Simulation summary

TeCl4 (C2/c, No. 15) | optB86b-vdW | E_f: -0.79 eV atom⁻¹ [experimental value: formation enthalpy -326.4 kJ/mol (298 K)]